Simulation summary

| crystal | symmetry | system | method | result |
|---|---|---|---|---|
| monoclinic Cs1 H1 O4 Se1 | P21/c | - | r2SCAN | strongest infrared line 2806 cm-1; strongest infrared line's intensity 2329 km/mol; total infrared intensity 5464 km/mol; highest polar longitudinal frequency 2923 cm-1 |
| Ba3Bi2(PO4)4 | C2/c | Cl on O's site, site 8f at 0.07 0.09 0.05, in the growth that favours it most | r2SCAN with HSE06 band edges | formation energy with Fermi level in mid gap 1.47 eV |
| SnO | Pmn21 | - | r2SCAN+rVV10 and r2SCAN | strongest Raman line 242 cm-1; strongest Raman line percent of area 39; strongest Raman line efficiency 1200 ×10⁻⁹ per cm per sr; total Raman efficiency 3100 ×10⁻⁹ per cm per sr; mean electronic permittivity 6.33 |
| tetragonal Cs1 Rb1 Se1 | P4/nmm | - | LDA | computed band gap 1.79 eV |